Task: estimate the DFT (PBEsol) result for cubic C4 Ta1 Zr3 in Pm3̄m, No. 221.
Answer: volume of the conventional unit cell 97.53 Å³ and number of atoms in the cell 8

Q: What does DFT (PBEsol) give for KAg3Se2 in C2/m?
A: The volume of the conventional unit cell (24 atoms) is 551.2 Å³ and the volume per atom is 22.97 Å³.

Task: estimate the DFT (r2SCAN) result for TlYW2O8 in C2/c.
Answer: cell volume (Z = 4) 640.3 Å³

Task: estimate the r2SCAN+rVV10 result for Bi4Te5Se in C2/m.
Answer: volume of the unit cell 700.0 Å³ and number of formula units Z 2

Task: estimate the DFT (PBEsol) result for SnB3 in R-3m.
Answer: volume of the conventional unit cell (hexagonal axes, Z = 6) 284.4 Å³

Q: What does r2SCAN+rVV10 give for trigonal In2 S6 Zn3 in P3m1, No. 156?
A: The conventional cell volume is 234.2 Å³ and the number of formula units Z is 1.

Task: estimate the DFT (PBEsol) result for monoclinic C1 Co2 P2 Sr2 in C2/m, No. 12.
Answer: unit cell volume (14 atoms) 236.4 Å³

Q: What does DFT (r2SCAN) give for trigonal O1 Re1 Tc3 in P3̄m1, No. 164?
A: The unit-cell volume is 135.0 Å³ and the number of atoms in the cell is 10.

Task: estimate the PET-MAD-S 1.6 (machine-learned potential) result for CdSiP2 in I-42d.
Answer: unit-cell volume (Z = 4) 339.9 Å³

Q: What does revPBE give for TaNi3 in Fm-3m?
A: The cell volume (16 atoms) is 204.5 Å³ and the volume per atom is 12.78 Å³.

Task: estimate the PET-MAD-S 1.6 (machine-learned potential) result for trigonal Ga1 In3 N4 in P3m1, No. 156.
Answer: conventional cell volume 116.1 Å³ and number of formula units Z 1

Task: estimate the SevenNet-l3i5 (machine-learned potential) result for tetragonal I6 Na1 Pb2 Rb1 in P4/mmm, No. 123.
Answer: conventional cell volume 512.5 Å³, number of formula units Z 1 and volume per atom 51.25 Å³

Q: What does DFT (PBEsol) give for tetragonal B2 Ga1 P3 in I4̄m2, No. 119?
A: The unit cell volume (Z = 2) is 168.9 Å³.

Task: estimate the DFT (PBEsol) result for cubic O6 Ra2 Ta1 Tl1 in Fm3̄m, No. 225.
Answer: cell volume V 608.7 Å³, number of atoms in the cell 40 and volume per atom 15.22 Å³

Q: What does DFT (r2SCAN) give for cubic Nb1 Ru12 Ta3 in Im3̄m, No. 229?
A: The cell volume V is 464.2 Å³ and the number of formula units Z is 2.

Task: estimate the PET-OMat-S (machine-learned potential) result for trigonal Co1 Ir1 O6 Sr1 in P312, No. 149.
Answer: unit-cell volume 121.3 Å³, number of formula units Z 1 and volume per atom 13.48 Å³